DFT results

| Compound | Symmetry | Functional | Remark | Result | experiment |
|---|---|---|---|---|---|
| Ga₂PtCa | Cmcm, No. 63 | r²SCAN | - | mass density 8.15 g/cm³; decomposition energy (negative if stable) -9 meV per atom; cohesion energy 4.21 eV atom⁻¹; DOS at the Fermi level 0.41 per eV per atom | - |
| amorphous Zr₄B | - | r²SCAN | a learned potential made the glass | ρ 6.299 g/cm³; average CN 11.723; average distance between bonded atoms 3.024 Å; energy of formation -0.091 eV atom⁻¹ | - |
| VNi3P3 | Cmcm | r2SCAN+rVV10 | - | mass density 6.23 g/cm³; decomposition energy (negative if stable) 70 meV per atom; cohesion energy 4.91 eV atom⁻¹; DOS at the Fermi level 0.41 per eV per atom | - |
| MnCoLaSrO₆ | Cm, No. 8 | r2SCAN+U | - | mass density 6.32 g/cm³ | - |
| NiCaN | P4/mmm, No. 123 | GGA-PBEsol | - | mass density 4.292 g/cm³; average nearest-neighbor distance ⟨dNN⟩ 1.998 Å; lattice parameter along the a axis 3.534 Å; c 3.494 Å; mean bond length between the Ca site and its 4 nearest neighbours 2.499 Å | - |
| RhZrLiGe | F4̄3m, No. 216 | r²SCAN | - | mass density 7.547 g/cm³; average nearest-neighbor distance ⟨dNN⟩ 2.694 Å; lattice parameter along the a axis 6.222 Å; mean bond length between the Zr site and its 8 nearest neighbours 2.694 Å | - |
| amorphous gallium-germanium-sulfur (8 at.% Ga, 8 at.% Ge and 84 at.% S) | - | a learned potential | - | ρ 2.344 g/cm³; number density of atoms 36.845 atoms/nm³; mean coordination number (MCN) 2.340 | - |
| GaPdY₂ | Pmma, No. 51 | r²SCAN | - | mass density 6.33 g/cm³; decomposition energy (negative if stable) 47 meV per atom; cohesion energy 4.59 eV atom⁻¹; DOS at the Fermi level 0.73 per eV per atom | - |
| amorphous As15S85 | - | a learned potential | - | ρ 2.313 g/cm³; number density of atoms 36.196 atoms/nm³; mean coordination number (MCN) 2.150 | - |
| WRb₂Cl₆ | C2/m, No. 12 | r2SCAN+U+rVV10 | - | mass density 3.85 g/cm³ | - |
| Mn4Co8Si3B | Pm-3m | r²SCAN | - | mass density 7.76 g/cm³; decomposition energy (negative if stable) 101 meV per atom; cohesion energy 4.77 eV atom⁻¹; DOS at the Fermi level 0.32 per eV per atom | - |
| InAgBaTe₂ | R3m, No. 160 | r²SCAN | - | mass density 5.59 g/cm³; decomposition energy (negative if stable) 115 meV per atom; cohesion energy 3.30 eV atom⁻¹ | - |
| amorphous Si60P26La14 oxide | - | r2SCAN+rVV10 | a learned potential made the glass | ρ 2.870 g/cm³; elastic modulus 55.726 GPa; average cation coordination 4.352; average distance between bonded atoms 1.773 Å; energy of formation -2.902 eV atom⁻¹ | - |
| CuTeCl | Ibca | optB86b-vdW | - | mass density 5.02 g/cm³; decomposition energy (negative if stable) 29 meV per atom | - |
| GaNbVO6 | P42nm | r2SCAN+U | - | mass density 5.45 g/cm³ | - |
| amorphous Ag18Te71Se11 | - | r2SCAN+rVV10 | a learned potential made the glass | ρ 6.345 g/cm³; elastic modulus 27.367 GPa; average CN 3.363; average distance between bonded atoms 2.846 Å; energy of formation 0.068 eV atom⁻¹ | - |
| ZrSc₆N₇ | C2/m, No. 12 | r²SCAN | - | mass density 4.75 g/cm³; decomposition energy (negative if stable) -1 meV per atom; cohesion energy 6.71 eV atom⁻¹; DOS at the Fermi level 0.12 per eV per atom | - |
| AgCd2InS4 | Pmn21 | r2SCAN+rVV10 | - | mass density 4.84 g/cm³; decomposition energy (negative if stable) 4 meV per atom; cohesion energy 3.27 eV atom⁻¹ | - |
| BiMnO(AsO4) | P-1 | r2SCAN+U | - | mass density 6.25 g/cm³; decomposition energy (negative if stable) -29 meV per atom | - |
| Ag2O | Pnma | r²SCAN | - | mass density 8.886 g/cm³; average nearest-neighbor distance ⟨dNN⟩ 2.313 Å; lattice parameter along the a axis 6.986 Å; length of lattice vector b 3.076 Å; c 8.061 Å; mean first-shell distance ⟨R⟩ for the Ag site 2.455 Å | Ag2O (Pn-3m): density = 7.14 g/cm³ (298 K) |
| ZrPd₂CoO₆ | P1, No. 1 | r2SCAN+U | - | mass density 6.82 g/cm³; decomposition energy (negative if stable) 68 meV per atom | - |
| RuIr₂ | Immm, No. 71 | r²SCAN | - | mass density 19.14 g/cm³; average nearest-neighbor distance ⟨dNN⟩ 2.689 Å; lattice parameter along the a axis 2.706 Å; length of lattice vector b 3.829 Å; c 8.132 Å; mean bond length between the Ru site and its 12 nearest neighbours 2.706 Å | - |
| VNbTe₄ | P3̄m1, No. 164 | r²SCAN | - | mass density 6.47 g/cm³; decomposition energy (negative if stable) 65 meV per atom; cohesion energy 3.84 eV atom⁻¹; DOS at the Fermi level 0.52 per eV per atom | - |
| PbY₄S₂ | Cmcm, No. 63 | r2SCAN+rVV10 | - | mass density 5.95 g/cm³; decomposition energy (negative if stable) 29 meV per atom; cohesion energy 5.39 eV atom⁻¹; DOS at the Fermi level 0.78 per eV per atom | - |
| InMgLa₄ | C2/m, No. 12 | r²SCAN | - | mass density 5.85 g/cm³ | - |
| WAsO₄ | P1̄, No. 2 | r2SCAN+rVV10 | - | mass density 6.12 g/cm³; decomposition energy (negative if stable) 42 meV per atom; cohesion energy 5.68 eV atom⁻¹; DOS at the Fermi level 0.05 per eV per atom | - |
| Zn₃K₆O | C2/m, No. 12 | GGA-PBEsol | - | mass density 2.143 g/cm³; average nearest-neighbor distance ⟨dNN⟩ 2.536 Å; length of lattice vector b 7.688 Å; c 6.891 Å; conventional unit-cell parameter β 91.47 degrees; mean first-shell distance ⟨R⟩ for the Zn site 2.441 Å | - |
| Cd₅OS₄ | I4̄m2, No. 119 | r²SCAN | - | mass density 5.07 g/cm³; decomposition energy (negative if stable) 48 meV per atom; cohesion energy 2.85 eV atom⁻¹ | - |
| amorphous germanium-tellurium-selenium-sulfur (22 at.% Ge, 5 at.% Te, 66 at.% Se and 7 at.% S) | - | r2SCAN+rVV10 | a learned potential made the glass | ρ 4.13 g/cm³ | - |
| Ir₅Fe₂Si | Pbam, No. 55 | r²SCAN | not the ground state | mass density 16.83 g/cm³; average nearest-neighbor distance ⟨dNN⟩ 2.499 Å; lattice parameter along the a axis 5.263 Å; length of lattice vector b 10.23 Å; c 4.034 Å; mean first-shell distance ⟨R⟩ for the Ir site 2.720 Å | - |
| MoCu₂Se₄ | I4̄2m, No. 121 | r²SCAN | - | mass density 5.23 g/cm³; decomposition energy (negative if stable) 10 meV per atom; cohesion energy 3.79 eV atom⁻¹ | - |
| WTaAuTe₅ | P1̄, No. 2 | r2SCAN+rVV10 | - | mass density 9.52 g/cm³; decomposition energy (negative if stable) 54 meV per atom; cohesion energy 4.30 eV atom⁻¹; DOS at the Fermi level 0.39 per eV per atom | - |